Q: What does DFT (r2SCAN) give for Li₂BaGeSeS₃ (#8)?
A: The cell volume V is 374.7 Å³ and the number of formula units Z is 2.

Task: estimate the r2SCAN+rVV10 result for CsSrMn3As3 (P4/nmm).
Answer: cell volume V 381.6 Å³ and number of atoms in the cell 16

Task: estimate the DFT (r2SCAN) result for CaMg₃Nb₂N₆ (#1).
Answer: cell volume V (12 atoms) 156.8 Å³

Q: What does DFT (LDA) give for Rh₃P₂ (#115)?
A: The cell volume V is 67.00 Å³ and the number of atoms in the cell is 5.

Task: estimate the SevenNet-l3i5 (machine-learned potential) result for Cd2MgS3 (I4/mmm).
Answer: cell volume V (12 atoms) 240.4 Å³

Q: What does r2SCANh give for Ba₁₆Mn₇VO₃₂ (#8)?
A: The cell volume V (112 atoms) is 1651 Å³.

Q: What does PET-OMat-S (machine-learned potential) give for ScCuSe₂ (#166)?
A: The cell volume V (hexagonal axes, Z = 3) is 306.0 Å³ and the volume per atom is 25.50 Å³.

Q: What does r2SCAN+rVV10 give for KCrTe₂ (#166)?
A: The cell volume V (hexagonal axes) is 348.5 Å³ and the number of formula units Z is 3.